First-principles data

Ru3Sc3Ge2Si (P-62m)
functional: MACE-MPA-0 (machine-learned potential)
frequency of the lowest Γ-point optical mode (negative values denote imaginary frequencies): 115.6 1/cm

CaTiNbIr2 (I-4m2)
functional: PET-OMat-S (machine-learned potential)
frequency of the lowest Γ-point optical mode (negative values denote imaginary frequencies): 112.9 1/cm

HfTe (I4_1md)
functional: optB86b-vdW
frequency of the lowest Γ-point optical mode (negative values denote imaginary frequencies): 92.60 1/cm

RaNa4P2 (R-3m)
functional: hybrid DFT (HSE06)
frequency of the lowest Γ-point optical mode (negative values denote imaginary frequencies): 57.18 1/cm

Sr2AgZn (Amm2)
functional: DFT (PBEsol)
frequency of the lowest Γ-point optical mode (negative values denote imaginary frequencies): 84.14 1/cm

Sn2CdSe3 (P-3m1)
functional: MACE-MPA-0 (machine-learned potential)
frequency of the lowest Γ-point optical mode (negative values denote imaginary frequencies): 52.90 1/cm

Rb5Cs3Te4 (Pm)
functional: PET-OMAD-S (machine-learned potential)
frequency of the lowest Γ-point optical mode (negative values denote imaginary frequencies): 17.29 1/cm

Zn2Hg4S3Se3 (P3m1), -0.75% (0001) biaxial strain
functional: DFT (PBEsol)
frequency of the lowest Γ-point optical mode (negative values denote imaginary frequencies): 17.10 1/cm

Zn5SSe3Te (R3m)
functional: DFT (PBEsol)
frequency of the lowest Γ-point optical mode (negative values denote imaginary frequencies): 33.52 1/cm

Sc2S2O6ClF (Pm)
functional: SevenNet-l3i5+D3(BJ) (machine-learned potential)
frequency of the lowest Γ-point optical mode (negative values denote imaginary frequencies): 45.22 1/cm

Li3CoO4 (Cmmm)
functional: DFT (PBEsol)
remark: not the ground state
frequency of the lowest Γ-point optical mode (negative values denote imaginary frequencies): 194.4 1/cm

Ti2CuRu (Fm-3m)
functional: DFT (PBEsol)
frequency of the lowest Γ-point optical mode (negative values denote imaginary frequencies): 143.4 1/cm

Al6Au2Pd (Immm)
functional: PET-OMat-S (machine-learned potential)
frequency of the lowest Γ-point optical mode (negative values denote imaginary frequencies): 52.14 1/cm

Cu2CdSiSe4 (Pmn21), +1% uniaxial strain along [010]
functional: DFT (r2SCAN)
frequency of the lowest Γ-point optical mode (negative values denote imaginary frequencies): 41.31 1/cm

Al3B2As5 (Imm2), +1.5% (100) biaxial strain
functional: DFT (PBEsol)
frequency of the lowest Γ-point optical mode (negative values denote imaginary frequencies): 73.59 1/cm

Fe4UC4 (I4/m)
functional: DFT (r2SCAN)
remark: doubtful
frequency of the lowest Γ-point optical mode (negative values denote imaginary frequencies): 130.0 1/cm

TlBa2PCl2 (P-6m2), -1.5% [1-100] uniaxial strain
functional: DFT (r2SCAN)
frequency of the lowest Γ-point optical mode (negative values denote imaginary frequencies): 26.27 1/cm

HfCu2P2 (P-3m1), pressurized to 8 GPa
functional: DFT (PBEsol)
frequency of the lowest Γ-point optical mode (negative values denote imaginary frequencies): 125.5 1/cm

InScO3 (R-3)
functional: PET-MAD-S 1.6 (machine-learned potential)
frequency of the lowest Γ-point optical mode (negative values denote imaginary frequencies): 148.7 1/cm
average lattice thermal conductivity at 300 K: 12.25 W/mK
in-plane (⊥ c) lattice thermal conductivity at 300 K: 11.69 W/mK
lattice thermal conductivity parallel to c (300 K): 13.38 W/mK
mean phonon thermal conductivity κ_ph at 300 K, excluding phonon-isotope scattering: 12.26 W/mK

ScLu2YO6 (P1)
functional: SevenNet-0 (machine-learned potential)
frequency of the lowest Γ-point optical mode (negative values denote imaginary frequencies): 83.27 1/cm

Pb2SSe (C2/m)
functional: DFT (r2SCAN)
frequency of the lowest Γ-point optical mode (negative values denote imaginary frequencies): 19.73 1/cm

C40 VSi2 (P6222), +2.25% shear strain between [11-20] and [1-100]
functional: DFT (r2SCAN)
frequency of the lowest Γ-point optical mode (negative values denote imaginary frequencies): 158.2 1/cm

K3AlP2 (Ibam)
functional: hybrid DFT (HSE06)
frequency of the lowest Γ-point optical mode (negative values denote imaginary frequencies): 64.52 1/cm

FePtNi10 (C2/m), -0.8% uniaxial strain along [010]
functional: DFT (r2SCAN)
frequency of the lowest Γ-point optical mode (negative values denote imaginary frequencies): 111.5 1/cm

SnCaAs2O8 (C2/m), at the lattice parameters of CaSnP2O8
functional: MACE-MPA-0 (machine-learned potential)
frequency of the lowest Γ-point optical mode (negative values denote imaginary frequencies): -60.47 1/cm

AlBiPAs (P-4m2)
functional: DFT (r2SCAN)
frequency of the lowest Γ-point optical mode (negative values denote imaginary frequencies): -77.82 1/cm

Pt2SnS4Se2 (P3m1), -3% [1-100] uniaxial strain
functional: r2SCAN+D3(BJ)
frequency of the lowest Γ-point optical mode (negative values denote imaginary frequencies): 20.70 1/cm

RbAlSi (P-6m2)
functional: GAM
frequency of the lowest Γ-point optical mode (negative values denote imaginary frequencies): 80.84 1/cm

In2Sc3YN6 (P3m1), +4.5% (10-10) biaxial strain
functional: HISS
frequency of the lowest Γ-point optical mode (negative values denote imaginary frequencies): 52.13 1/cm

Ga2NiCo (P4/mmm)
functional: SevenNet-0 (machine-learned potential)
frequency of the lowest Γ-point optical mode (negative values denote imaginary frequencies): 61.93 1/cm

Al3GaN3P (Amm2)
functional: vdW-DF3-opt2
frequency of the lowest Γ-point optical mode (negative values denote imaginary frequencies): 96.41 1/cm

ZrTiSe2Te2 (P3m1), -1% uniaxial strain along [11-20]
functional: rVV10
frequency of the lowest Γ-point optical mode (negative values denote imaginary frequencies): 23.75 1/cm